Simulation summary

At the r2SCAN+rVV10 level, GeP₄Sr₄ (P4̄3n) shows a unit cell volume of 1945 Å³ and a number of atoms in the cell of 72. At the PBEsol level, RbLiCdSe₂ (rubidium lithium cadmium selenide) (I4̄m2) shows a unit cell volume of 261.1 Å³ and a number of formula units Z of 2. According to r2SCAN, NaAgF₃ (sodium silver fluoride) (Cc) has a volume of the unit cell (20 atoms) of 287.2 Å³. According to r2SCAN, the Y-Co-Ga compound Y₂Co₃Ga (P6₃/mmc) has a conventional cell volume of 199.0 Å³ and a number of formula units Z of 2. According to r2SCAN+rVV10, MnCr₂Se₄ (manganese chromium selenide) (Fd3̄m) has a cell volume V (56 atoms) of 1196 Å³. At the r2SCAN+rVV10 level, C₁₈H₃₂MnN₂O₈P₂ (P1̄) shows a unit cell volume of 557.5 Å³ and a number of formula units Z of 1. At the PW91 level, GaAlAs₂ (gallium aluminum arsenide) (P3m1) shows a unit cell volume of 286.9 Å³ and a number of atoms in the cell of 12. At the HSE06 level, the Ir-Sn compound IrSn₂ (Fm3̄m) shows a unit cell volume of 254.9 Å³ and a number of atoms in the cell of 12. According to PBEsol, CaBeSe₂ (calcium beryllium selenide) (Cm) has a unit-cell volume (Z = 4) of 360.5 Å³ and a volume per atom of 22.53 Å³. According to r2SCAN+rVV10, SrAl₂S₄ (strontium aluminum sulfide) (Cccm) has a cell volume V of 650.7 Å³ and a number of atoms in the cell of 28. At the MACE-MPA-0+D3(BJ) (machine-learned potential) level, NaO₂STa (P4/mmm) shows a unit cell volume of 77.35 Å³ and a number of atoms in the cell of 5. According to CHGNet 0.3.0 (machine-learned potential), YWF6 (Fm-3m) has a unit-cell volume (Z = 4) of 644.7 Å³ and a volume per atom of 20.15 Å³. At the PBEsol level, VNbWP₃ (vanadium niobium tungsten phosphide) (R3) shows a unit cell volume (hexagonal axes) of 257.0 Å³ and a number of atoms in the cell of 18. According to PBEsol, Rb3Au7 (Cmmm) has a cell volume (20 atoms) of 536.8 Å³. At the r2SCAN level, CaMgTe2 (R-3m) shows a volume of the conventional unit cell (hexagonal axes, Z = 3) of 352.1 Å³. At the r2SCAN+D3(BJ) level, WMo₂NbSe₈ (tungsten molybdenum niobium selenide) (P3m1) shows a unit cell volume of 250.2 Å³ and a number of formula units Z of 1. According to r2SCAN+D3(BJ), SnPt2STe4Se (Cm) has a volume of the unit cell of 464.0 Å³ and a number of atoms in the cell of 18. According to r2SCAN+D3, alpha-Ti has a cell volume of 33.82 Å³ and a number of atoms in the cell of 2. According to PBEsol, the Ta-Nb-Co compound Ta₂Nb₅Co₆ (R3̄m) has a cell volume (hexagonal axes) of 540.3 Å³ and a number of atoms in the cell of 39. According to r2SCAN+rVV10, olivine-type InLiO₄Si has a unit cell volume (28 atoms) of 305.5 Å³. According to BEEF-vdW, HfZrTiTe₆ (hafnium zirconium titanium telluride) (P3m1) has a volume of the unit cell (9 atoms) of 277.2 Å³. According to r2SCAN, the Mn-Co-Rh compound MnCo₂Rh₆ (P3̄1m) has a unit cell volume (9 atoms) of 118.4 Å³. According to r2SCAN, Y₃ScO₆ (yttrium scandium oxide) (R3̄) has a unit cell volume (hexagonal axes, Z = 6) of 848.4 Å³ and a volume per atom of 14.14 Å³. At the r2SCAN level, LaPo₂Y (P4/mmm) shows a cell volume V of 137.6 Å³, a number of atoms in the cell of 4 and a volume per atom of 34.41 Å³.